crystal & space group & case & method & remark & result \\
\hline
tetragonal Cu3SiO4 & #121 & - & r2SCAN+U & - & density 5.30 g/cm^3; E_compound − E_competing phases 104 meV per atom \\
monoclinic AuGeAs & #5 & Sn(As) & r2SCAN with HSE06 band edges & - & acceptor ionization energy (0/-) 0.00 eV; trap depth E_c − E_t (0/-) 0.45 eV \\
tetragonal AlZn4Rh5 & #123 & - & r2SCAN & - & ⟨V_Bader⟩(Rh) 17.2 Å^3; ⟨V_Bader⟩(Zn) 10.4 Å^3; ⟨V_Bader⟩(Al) 5.0 Å^3 \\
jervisite (ScNaSi2O6) & - & calculated at 300 K & r2SCAN & - & lattice contribution to the thermal conductivity parallel to a 4.0 W/(m K); lattice thermal conductivity along the b axis 3.9 W/(m K); lattice thermal conductivity κ_l in the c direction 6.7 W/(m K) \\
hexagonal Co6TmGe6 & #191 & - & r2SCAN & - & interband imaginary permittivity ε″ at 0.5 eV 70; interband imaginary permittivity ε″ at 0.75 eV 53; interband imaginary permittivity ε″ at 1 eV 39; interband imaginary permittivity ε″ at 1.25 eV 29; interband imaginary permittivity ε″ at 1.5 eV 24; interband imaginary permittivity ε″ at 2 eV 15 \\
monoclinic SnRhS & #14 & - & r2SCAN & - & DOS-weighted average phonon frequency ω_av 204 cm-1; Θ_D from the first moment of the phonon DOS 392 K; maximum phonon gap 29 cm-1; zero-point energy 38.0 meV per atom; specific isochoric heat capacity c_v at T = 298 K 0.269 kJ/(kg K) \\
tetragonal SnIn5Sr2 & #107 & - & r2SCAN & - & rigidity modulus 20.6 GPa; Young's modulus E 50.9 GPa; ν 0.24; density 6.02 g/cm^3; bulk modulus 30.1 GPa; universal anisotropy index (5G_V/G_R + K_V/K_R − 6) 0.88 \\
BaBiO3(20-1) covered by Hf(0001) & - & - & r2SCAN+rVV10 & - & closest atomic contact across the interface 1.96 Å; interfacial dipole 2.27 eV \\
Ag2HgSnSe4 & Pmn21 & Se vacancy, site 2a at 0 0.35 0.85, in the growth that favours it most & r2SCAN+rVV10 with HSE06 band edges & further charges may be stable & formation energy at the VBM for charge state 0 1.24 eV \\
monoclinic CdP4 & #14 & S(P), Wyckoff 4e, fractional coordinates (0.26, 0.21, 0.75), defect formation energy minimized over allowed chemical potentials & r2SCAN with HSE06 band edges & further charges may be stable & formation energy at the VBM for charge state +1 0.76 eV; formation energy at the VBM for charge state -1 2.06 eV \\
orthorhombic Pt3Nb2 & #71 & - & SCAN+rVV10 & doubtful: it includes the strain energy of another functional's geometry & E_f -0.9 eV per atom \\
monoclinic SbF5 & #15 & p-type transport & r2SCAN+SOC & The holes are so heavy that they may hop rather than move in bands, which the calculation assumes & maximum power factor divided by relaxation time at room temperature 8.6 ×10¹⁰ W/(m K² s); maximum power factor divided by relaxation time at 600 K 8.2 ×10¹⁰ W/(m K² s); maximum power factor divided by relaxation time at 900 K 7.1 ×10¹⁰ W/(m K² s) \\
tetragonal MgAs2 & #98 & - & r2SCAN & - & r2SCAN Boltzmann-transport lattice thermal conductivity κ_l along the best-conducting direction at room temperature 9.18 W/(m K); ratio of polycrystalline to single-crystal lattice thermal conductivity for 50 nm grains at room temperature in r2SCAN 45.9 % \\
triclinic GdLiP2S6 & #2 & - & r2SCAN & - & saturation magnetization 0.36 T \\
tetragonal Al2AgPd9 & #123 & - & r2SCAN & - & DOS(E_F) 0.80 per eV per atom \\
palmierite-type V2Ba3O8 & - & p-type transport & r2SCAN+SOC & - & thermopower S with 1e+18 carriers/cm³ at 600 K 808 uV/K; thermopower S with 1e+19 carriers/cm³ at 600 K 610 uV/K; thermopower S with 1e+20 carriers/cm³ at 600 K 412 uV/K; thermopower S with 1e+21 carriers/cm³ at 600 K 220 uV/K \\